{"formula": "Ba4Mg4AsP3O2", "sg": "Amm2", "xc": "HSE06", "cell volume (Z = 2) [Å³]": 633.1, "volume per atom [Å³]": 22.61}
{"formula": "Si4OCl4", "sg": "#38", "xc": "r2SCAN+D4", "cell volume [Å³]": 467.8, "number of atoms in the cell": 18}
{"formula": "YScO2", "sg": "#166", "xc": "PBEsol", "cell volume (hexagonal axes, 12 atoms) [Å³]": 196.1, "volume per atom [Å³]": 16.34}
{"formula": "NbW3", "sg": "#10", "xc": "SevenNet-0 (machine-learned potential)", "cell volume (4 atoms) [Å³]": 66.48}
{"formula": "Rb2ZrAs2", "sg": "#72", "xc": "r2SCAN", "cell volume (Z = 4) [Å³]": 744.2, "volume per atom [Å³]": 37.21}
{"formula": "TaZn3", "sg": "#221", "xc": "r2SCAN", "cell volume [Å³]": 58.72, "number of atoms in the cell": 4}
{"formula": "K2FBr", "sg": "R-3m", "xc": "SevenNet-l3i5 (machine-learned potential)", "cell volume (hexagonal axes, 12 atoms) [Å³]": 333.6}
{"formula": "Pb4C3Ge", "sg": "P3m1", "xc": "LDA", "cell volume [Å³]": 157.9, "number of atoms in the cell": 8}
{"formula": "BiSbSTeSe", "sg": "Cm", "xc": "r2SCAN+D3(BJ)", "cell volume [Å³]": 588.4, "number of formula units Z": 4}
{"formula": "CrHfAs2", "sg": "#164", "xc": "PBEsol", "cell volume [Å³]": 70.20, "number of formula units Z": 1, "volume per atom [Å³]": 17.55}
{"formula": "CuZn2BS4", "sg": "#121", "xc": "r2SCAN", "cell volume (16 atoms) [Å³]": 267.5, "volume per atom [Å³]": 16.72}
{"formula": "GeBiTe3", "sg": "#148", "xc": "rev-vdW-DF2", "cell volume (hexagonal axes, 30 atoms) [Å³]": 1008, "volume per atom [Å³]": 33.60}